{"compound": "SbSe2", "space_group": "C2/m, No. 12", "method": "r2SCAN+rVV10, harmonic, at constant volume", "harmonic heat capacity CV at 298 K (r2SCAN) [J/(mol K)]": 72.3}
{"compound": "LuAl23B48", "space_group": "R-3m, No. 166", "system": "element: Lu", "method": "r2SCAN, harmonic, at constant volume", "harmonic heat capacity CV at 298 K (r2SCAN) [J/(mol K)]": 1138}